1. NiFeP4 [P2/m, #10]: DFT-HSE06 calculated band gap 0.00 eV